## RhSn (space group P63/mmc)
DFT-PBEsol results
unit cell volume (Z = 2): 75.06 Å³

## gold indium antimonide (Au₃In₂Sb) (space group C2/m)
DFT-PBEsol results
unit cell volume (12 atoms): 252.3 Å³

## Ru-Rh-Pt compound RuRh₃Pt₁₂ (space group P4/mmm)
DFT-r2SCAN results
unit cell volume: 239.0 Å³
number of formula units Z: 1

## Cu-Be compound Cu₇Be₆ (space group P4/m)
DFT-r2SCAN results
unit cell volume: 252.7 Å³
number of formula units Z: 2

## Zr-Pt-Sn compound ZrPt₄Sn (space group F4̄3m)
MACE-MPA-0 (machine-learned potential) results
unit cell volume: 427.2 Å³
number of formula units Z: 4

## AsI₃ (space group R3̄)
r²SCAN0 results
unit cell volume (hexagonal axes): 1059 Å³
number of formula units Z: 6

## Ca₂AuO₂Cl (space group R3̄m)
DFT-r2SCAN results
unit cell volume (hexagonal axes, Z = 3): 339.7 Å³
volume per atom: 18.87 Å³

## Ga2SeS (space group R3m)
PET-OMat-S+D3(BJ) (machine-learned potential) results
unit cell volume (hexagonal axes): 551.1 Å³
number of formula units Z: 6
volume per atom: 22.96 Å³

## Sb₈S₃ (space group R3̄m)
r²SCAN+rVV10 results
unit cell volume (hexagonal axes): 918.4 Å³
number of formula units Z: 3
volume per atom: 27.83 Å³

## strontium cadmium antimonide (Sr₂CdSb₂) (space group Cmc2₁)
PET-OMat-S (machine-learned potential) results
unit cell volume (Z = 4): 692.0 Å³

## neodymium copper silicide (NdCuSi) (space group P6̄m2)
DFT-r2SCAN results
unit cell volume (Z = 1): 61.17 Å³

## lead germanide (PbGe) (space group R3m)
DFT-r2SCAN results
unit cell volume (hexagonal axes): 961.9 Å³
number of formula units Z: 15

## Al₄PN₃ (space group P4̄3m)
PET-OMat-S (machine-learned potential) results
unit cell volume: 102.8 Å³
number of atoms in the cell: 8
volume per atom: 12.85 Å³

## sodium lutetium copper selenide (NaLu₂CuSe₄) (space group P2/m)
r²SCAN+rVV10 results
unit cell volume (Z = 2): 368.0 Å³

## Bi₂SbAs (space group R3̄m)
r²SCAN+rVV10 results
unit cell volume (hexagonal axes): 347.5 Å³
number of formula units Z: 3

## CaGe₂AsP (space group P2/m)
r²SCAN+rVV10 results
unit cell volume (10 atoms): 213.1 Å³
volume per atom: 21.31 Å³